{"compound": "PdPt", "space_group": "No. 187", "method": "SOGGA", "conventional cell volume [Å³]": 29.27, "number of atoms in the cell": 2}
{"compound": "NaPZn", "space_group": "No. 187", "method": "MACE-MPA-0+D3(BJ) (machine-learned potential)", "conventional cell volume (3 atoms) [Å³]": 59.59}